Simulation summary

crystal, system, method, total spin moment ms of the cell [Bohr magnetons], largest on-site spin moment [Bohr magnetons]
calcite calcium carbonate, "aluminum atom occupying a carbon lattice site, Al doping level: 16.7%", GGA-PBEsol, 1, 0.088